Simulation summary

Crystal	System	Functional	Remark	Result
a-Al0.8Hf0.2O0.97N0.42/GaN	-	r2SCAN with hybrid band edges	a learned potential made the glass	VBO (barrier for holes) 0.286 eV
full-Heusler SnTiRu2	temperature: 300	Boltzmann equation in r2SCAN	-	r²SCAN-calculated mean κph at room temperature 19.8 W m-1 K-1; κ_lat along the lowest-conductivity axis (T = 300 K, BTE, r²SCAN) 19.81 W m-1 K-1; r2SCAN Boltzmann-transport lattice thermal conductivity anisotropy (highest/lowest direction) at room temperature 1.00; mean relative phonon linewidth at room temperature (BTE, r2SCAN) 0.29 %; coherence fraction κC/(κP + κC) at room temperature from r2SCAN BTE calculations 0.80 %